At the DFT (PBEsol) level, Na2TlGaSe6 [Cm] shows an average first-shell bond length around the Na site of 3.424 Å.